Simulation summary

Task: estimate the hybrid DFT (HSE06) result for titanium(II) chloride (Pc).
Answer: max abs(m) in Ti atomic spheres 1.37 μ_B

Task: estimate the HSE06 + spin-orbit coupling result for p-type conduction in Sr4Bi2O (I4mm).
Answer: maximum PF/τ at 300 K with a Seebeck coefficient of at least 100 μV/K in magnitude 4.6 ×10¹⁰ W/(m K² s)

Task: estimate the r2SCAN+rVV10 result for Tl3CeSm2S6 (C2/m).
Answer: nearest-neighbour Sm–S distance 2.81 angstrom, nearest-neighbour Ce–S distance 2.85 angstrom and nearest-neighbour Tl–S distance 3.21 angstrom

Task: estimate the r2SCAN+U result for the (110) surface of K6Co2O5 (P42/mnm) (ending in CoO2 over 4 K and, on the other side, ending in K over K6Co2O6).
Answer: average surface formation energy 0.36 J m⁻², energy of occupied surface states above the valence band maximum 0.24 eV, depth of empty surface states below the conduction band minimum 0.70 eV and average isotropic surface stress (positive = tensile) 0.5 N/m

Q: What does HSE06 + spin-orbit coupling give for the Si0.4375Ge0.5625/Si0.8125Ge0.1875 interface, (001) orientation, at the in-plane lattice constant of Si?
A: The ΔEc (Si0.8125Ge0.1875 relative to Si0.4375Ge0.5625) is -0.142 eV, the ΔEv (Si0.4375Ge0.5625 relative to Si0.8125Ge0.1875) is 0.389 eV, the calculated bandgap of Si0.4375Ge0.5625 is 0.733 eV and the calculated bandgap of Si0.8125Ge0.1875 is 0.980 eV.

Q: What does r2SCAN+rVV10 give for C5H7ClN2NiO4 (Pna2_1)?
A: The ratio of bulk modulus to shear modulus is 2.01, the longitudinal wave speed cL is 4.77 km/s, the vt is 2.61 km/s, the Debye velocity is 2.91 km/s, the Debye temperature TD is 396 K and the glass limit of κ_lat is 1.2 W m-1 K-1.

Q: What does hybrid DFT (HSE06) give for germanium(IV) selenide (P4_12_12) (under +4.5% shear between [100] and [001])?
A: The calculated minimum vertical band gap is 2.413 eV and the median photon energy hν for optical transitions is 5.487 eV.
In experiments on unstrained GeSe2 (P21/c), the band gap is 2.5 eV (crystalline).

Q: What does r2SCAN+U give for olivine-type LiScGeO4?
A: The theoretical density is 3.95 g/cm³ and the ΔE vs. competing phases is 5 meV atom⁻¹.

Q: What does DFT (r2SCAN) give for Ce2Zn5Pb (Cmcm)?
A: The imaginary part of the interband dielectric function at 0.5 eV is 59, the imaginary part of the interband dielectric function at 0.75 eV is 42, the imaginary part of the interband dielectric function at 1 eV is 32, the imaginary part of the interband dielectric function at 1.25 eV is 28, the imaginary part of the interband dielectric function at 1.5 eV is 28 and the imaginary part of the interband dielectric function at 2 eV is 19.

Task: estimate the DFT (r2SCAN) result for YScIn2 (Fm-3m).
Answer: L* value 80, CIE a* 1, b* coordinate in CIELAB colour space -2 and colour coordinate C* (CIELAB) 2

Task: estimate the r2SCAN+rVV10 result for amorphous zirconium lanthanum oxynitride (La/(Zr+La) = 0.15, N/(N+O) = 0.3) (remark: a learned potential made the glass).
Answer: mass per unit volume 5.61 g/cm³

Task: estimate the r2SCAN+rVV10 result for TiBrCl3 (Pmn2_1).
Answer: atomic volume 30 Å3/atom

Q: What does DFT (r2SCAN) give for the point defect Al_{Pt} (next to 6 S) in a sheet of Pt3SeS5 (1 out of 9)?
A: The substitution energy is -0.8 eV.

Q: What does DFT (r2SCAN) give for Hg3ZrSe2Br6 (P21/c)?
A: The electron effective mass m* is 0.86 mₑ.

Task: estimate the HSE06 + spin-orbit coupling result for the GaAs0.4375Sb0.5625/In0.25Ga0.75As0.5Sb0.5 interface, (001) orientation, at the in-plane lattice constant of InP.
Answer: ΔEc (In0.25Ga0.75As0.5Sb0.5 relative to GaAs0.4375Sb0.5625) -0.149 eV, ΔEv (GaAs0.4375Sb0.5625 relative to In0.25Ga0.75As0.5Sb0.5) -0.0159 eV, calculated bandgap of GaAs0.4375Sb0.5625 0.693 eV and calculated bandgap of In0.25Ga0.75As0.5Sb0.5 0.527 eV

Task: estimate the evGW0@r2SCAN result for AgCuCdSiS4 (I-4).
Answer: calculated minimum vertical band gap 1.816 eV